C3O2Y8 (C2/m)
functional: r²SCAN+rVV10
cell volume V: 509.9 Å³
number of atoms in the cell: 26
volume per atom: 19.61 Å³

KScTe2 (R-3m)
functional: DFT (PBEsol)
unit cell volume (hexagonal axes, 12 atoms): 375.6 Å³

Au3Cu6Pt3Y (Imm2)
functional: DFT (r2SCAN)
unit-cell volume: 387.1 Å³
number of atoms in the cell: 26

CHfN4Nb4 (R3m)
functional: DFT (r2SCAN)
unit cell volume (hexagonal axes): 330.8 Å³
number of atoms in the cell: 30

OTi3Zn (Cmcm)
functional: DFT (r2SCAN)
unit cell volume: 267.8 Å³
number of formula units Z: 4
volume per atom: 13.39 Å³

SSeZn2 (P-4m2)
functional: Stillinger-Weber (force field)
volume of the conventional unit cell: 85.91 Å³
number of formula units Z: 1

IrNb2Ru5 (Pmmm)
functional: PET-OMat-S (machine-learned potential)
cell volume: 119.1 Å³
number of atoms in the cell: 8

HgSTeZn (P3m1)
functional: DFT (r2SCAN)
unit cell volume: 109.0 Å³
number of formula units Z: 1
volume per atom: 27.26 Å³

HfSiO4 (P-4m2)
functional: DFT (PBEsol)
conventional cell volume: 59.15 Å³
number of formula units Z: 1

BiSb2S5 (P-1)
functional: r²SCAN+rVV10
cell volume: 1977 Å³
number of atoms in the cell: 80

Ba2Ge2AsP3 (C2)
functional: DFT (r2SCAN)
cell volume V: 425.4 Å³
number of formula units Z: 2

Hf9N8Te8 (R-3m)
functional: DFT (r2SCAN)
unit cell volume (hexagonal axes, 75 atoms): 1490 Å³

GaGeKS3Se (P1)
functional: hybrid DFT (HSE06)
unit-cell volume: 191.6 Å³
number of atoms in the cell: 7
volume per atom: 27.37 Å³

Pd3Zn (Pm-3m)
functional: DFT (PBEsol)
conventional cell volume (4 atoms): 56.83 Å³
volume per atom: 14.21 Å³

tetragonal AuCsI3 (I4/mmm)
functional: PET-OMat-S (machine-learned potential)
unit-cell volume (20 atoms): 903.5 Å³
volume per atom: 45.17 Å³

Mo (Im-3m)
functional: DFT (PBE)
unit cell volume (2 atoms): 31.51 Å³

boron orthophosphate (BPO4) (C2221)
functional: DFT (PBE)
unit cell volume (24 atoms): 259.4 Å³

InPt2Sc (P63/mmc)
functional: DFT (r2SCAN)
unit cell volume (Z = 2): 149.4 Å³
volume per atom: 18.68 Å³

CdLi2Sn (Fm-3m)
functional: DFT (r2SCAN)
volume of the unit cell: 299.2 Å³
number of formula units Z: 4
volume per atom: 18.70 Å³

Mn3Si (Pm-3m)
functional: MS-PBEl
volume of the conventional unit cell: 45.59 Å³
number of formula units Z: 1
volume per atom: 11.40 Å³

NiPt3Te8 (R-3m)
functional: r²SCAN+D3(BJ)
cell volume (hexagonal axes): 943.3 Å³
number of atoms in the cell: 36

MgHfZr4 (P21/m)
functional: DFT (r2SCAN)
conventional cell volume (12 atoms): 277.4 Å³

AuO2Ru (P-1)
functional: DFT (r2SCAN)
volume of the conventional unit cell (Z = 2): 100.0 Å³
volume per atom: 12.50 Å³

γ-titanium monoaluminide (P4/mmm)
functional: DFT (r2SCAN)
unit-cell volume (Z = 1): 32.11 Å³